Calculated properties

crystal, space group, case, theory, largest local spin magnetic moment μ_spin [μB]
Rb₃CrTe₄, I4̄3m, under biaxial strain of -0.5% in the (001) plane, HSE12s, 3.270